DFT results

When HfAu₂Cu [P4/mmm] is calculated with DFT (r2SCAN), the conventional cell volume is 67.22 Å³, the number of atoms in the cell is 4 and the volume per atom is 16.81 Å³. When CeIn3 [Pm-3m] is calculated with DFT (r2SCAN), the cell volume is 103.6 Å³ and the number of formula units Z is 1. When Sc₆IrRuPt₄ [C2/m] is calculated with hybrid DFT (HSE06), the unit-cell volume (24 atoms) is 412.4 Å³. We ran hybrid DFT (HSE06) on MgZrZn [P4/nmm] and found that its unit cell volume is 119.0 Å³, its number of formula units Z is 2 and its volume per atom is 19.83 Å³. We ran r²SCAN+rVV10 on Ca3GeSe4 [Pmn21] and found that its unit cell volume (Z = 2) is 410.1 Å³. When Co₈Ir₂Pd₉Sn [P4/mmm] is calculated with DFT (r2SCAN), the cell volume V is 273.2 Å³, the number of formula units Z is 1 and the volume per atom is 13.66 Å³. When Ta3NbBi4 [C2] is calculated with DFT-PBE, the cell volume is 371.0 Å³, the number of formula units Z is 2 and the volume per atom is 23.19 Å³. When ordered TaW₁.₅Mo₀.₅ [Amm2] is calculated with PET-OMat-S (machine-learned potential), the unit cell volume is 200.5 Å³ and the number of atoms in the cell is 12. We ran DFT-PBE on rock-salt InTe and found that its unit cell volume (8 atoms) is 248.5 Å³. When PtS [Fm3̄m] is calculated with LAK, the volume of the conventional unit cell is 132.1 Å³ and the number of atoms in the cell is 8. We ran DFT (r2SCAN) on Nb3In [Pm-3n] and found that its unit-cell volume is 149.7 Å³ and its number of formula units Z is 2. We ran DFT (r2SCAN) on Si₂BP [I4̄2d] and found that its unit cell volume (16 atoms) is 242.9 Å³. We ran MACE-MPA-0 (a learned potential that was trained on PBE), at its own relaxed structure and not DFT's on LaAl [Cmcm] and found that its cell volume is 421.1 Å³ and its number of atoms in the cell is 16. When Mn4CoPtNi4 [P4/m] is calculated with DFT-PBEsol (remark: not the ground state), the unit-cell volume (Z = 1) is 116.2 Å³. When ε-Co₃N is calculated with DFT-PBEsol, the volume of the unit cell is 73.79 Å³, the number of formula units Z is 2 and the volume per atom is 9.224 Å³. We ran HISS on KMnCl₃ [Pm3̄m] and found that its volume of the unit cell (5 atoms) is 127.4 Å³.